Calculated properties

r²SCAN run on ω-Nb finished: permittivity at 633 nm (ε1) = -10, permittivity at 633 nm (ε2) = 33